[r²SCAN] Al2CoRh3Ni2 (Fmmm) (remark: another spin order may be lower): net moment = 3.91 μB/formula unit
[HISS] FeZn (P4/mmm): net moment = 2.83 μB/formula unit
[HSE06] rhombohedral perovskite lanthanum chromite: net moment = 0.00 μB/formula unit
[r²SCAN] YRhZnSi (I4/mmm): net moment = 0.00 μB/formula unit